Simulation summary

[r²SCAN+rVV10] ordered Hg0.5Cd0.5S [Pna21, #33], neutral Hg vacancy defect (VHg), Hg-rich: energy of formation = 2.72 eV
[r²SCAN+rVV10] Zn2Pd2W3MoS16 [Cmm2], neutral Mo vacancy, Mo-rich: energy of formation = 3.19 eV
[GAM] ordered Si0.5Ge0.5 [R3, #146], neutral Ge antisite on the Si site (GeSi) (next to 2 Ge and 2 Si), 32-atom cell, Ge-rich (remark: doubtful: it includes the strain energy of another functional's geometry): energy of formation = 0.59 eV
[r2SCAN] pyrochlore lutetium stannate, neutral Lu vacancy defect (VLu), Lu-rich: energy of formation = 13.69 eV
[r2SCAN] Y3CoNi2 [P4/mmm, #123], neutral Co antisite on the Y site (CoY) (next to 8 Ni), 24-atom cell, from the pure elements (remark: doubtful: it includes the strain energy of another functional's geometry): energy of formation = 1.62 eV
[r2SCAN] SrCuP2O7 [P21/c, #14], neutral Sr vacancy defect (VSr), Sr-rich: energy of formation = 11.23 eV
[PBEsol] Mg2TeO5 [C2/c], neutral Te vacancy, 48-atom cell, from the pure elements: energy of formation = 13.48 eV
[LDA] ScZrPSe [R3m, #160], neutral native Se interstitial (Se(i)), 52-atom cell, from the pure elements (remark: doubtful: it includes the strain energy of another functional's geometry): energy of formation = 2.13 eV
[PET-OMat-S (machine-learned potential)] ordered Ta0.375Nb0.625P [P1, #1], neutral P vacancy defect (VP) (site 5 of 5), 32-atom cell, from the pure elements: energy of formation = 4.14 eV
[HSE06] Au2Ag [I41/amd, #141], neutral native Ag interstitial (Ag(i)), 24-atom cell, Ag-rich (remark: doubtful: it includes the strain energy of another functional's geometry): energy of formation = 4.26 eV
[BEEF-vdW] ordered Sn0.5Si3.5Ge3C [Imm2, #44], neutral Si antisite on the Ge site (SiGe) (site 1 of 3), 32-atom cell, from the pure elements (remark: doubtful: it includes the strain energy of another functional's geometry): energy of formation = -0.20 eV
[PBEsol] BaAu3Ga2 [P6/mmm], neutral Ga vacancy, 36-atom cell, from the pure elements: energy of formation = 1.05 eV
[mBEEF] Sn2Ge3Si7 [Pm, #6], neutral Si antisite on the Sn site (SiSn) (next to 4 Si), 24-atom cell, from the pure elements (remark: doubtful: it includes the strain energy of another functional's geometry): energy of formation = -0.30 eV
[HSE06] La2HfRh4Ge3 [P-4m2], neutral Rh vacancy (site 2 of 3), 30-atom cell, from the pure elements (remark: doubtful: it includes the strain energy of another functional's geometry): energy of formation = 2.72 eV
[r²SCAN+D3(BJ)] SrCuInSe3 [P21/m], neutral Cu vacancy, 24-atom cell, from the pure elements: energy of formation = 0.46 eV
[r2SCAN] SrNb4O6 [P4/mmm, #123], neutral O vacancy defect (VO), site 2h at 0.5 0.5 0.12, O-rich: energy of formation = 6.16 eV
[r2SCAN] Ba2Zn2B6O13 [P-1, #2], neutral O vacancy defect (VO), site 2i at 0.47 0.87 0.42, O-rich: energy of formation = 5.38 eV
[PBEsol] Cs2AuAs [Cmcm, #63], neutral As vacancy defect (VAs), 32-atom cell, from the pure elements: energy of formation = 2.59 eV
[r2SCAN] SrRh6GeAs3 [P-6m2], neutral Rh vacancy (11-fold site), 33-atom cell, from the pure elements: energy of formation = 1.33 eV
[HSE06] Ni6In2N [P4/mmm, #123], neutral In vacancy defect (VIn), 36-atom cell, from the pure elements (remark: doubtful: it includes the strain energy of another functional's geometry): energy of formation = 2.78 eV